Calculated properties

Formula & Space group & Functional & Conventional cell volume [Å³] & Number of formula units Z \\
\hline
Dy₅SnSe₄ (dysprosium tin selenide) & I4/m & r²SCAN+rVV10 & 491.6 & 2 \\